Calculations on NiN3O9 [Ima2] with r²SCAN+U yield a plasma frequency of 0.96 eV, a rms Fermi velocity of 2.16 ×10⁵ m/s, a resistivity times mean free path of 124 ×10⁻¹⁶ Ω m², a lowest plasma frequency of 0.91 eV, a highest plasma frequency of 1.02 eV and a resistivity times mean free path along best axis of 108 ×10⁻¹⁶ Ω m². With r2SCAN, we obtain for AlInCu [P4/nmm] a plasma frequency of 7.52 eV, a rms Fermi velocity of 11.6 ×10⁵ m/s, a resistivity times mean free path of 10.6 ×10⁻¹⁶ Ω m², a lowest plasma frequency of 6.87 eV, a highest plasma frequency of 7.82 eV and a resistivity times mean free path along best axis of 9.91 ×10⁻¹⁶ Ω m². Calculations on MgRh2Ga [P4/mmm] with r2SCAN yield a plasma frequency of 5.72 eV, a rms Fermi velocity of 8.04 ×10⁵ m/s, a resistivity times mean free path of 12.6 ×10⁻¹⁶ Ω m², a lowest plasma frequency of 5.16 eV, a highest plasma frequency of 5.98 eV and a resistivity times mean free path along best axis of 11.5 ×10⁻¹⁶ Ω m². With r²SCAN+rVV10, we obtain for NbTeSe2 [P2/m] a plasma frequency of 3.74 eV, a rms Fermi velocity of 5.13 ×10⁵ m/s, a resistivity times mean free path of 21.0 ×10⁻¹⁶ Ω m², a lowest plasma frequency of 1.43 eV, a highest plasma frequency of 5.51 eV and a resistivity times mean free path along best axis of 11.5 ×10⁻¹⁶ Ω m².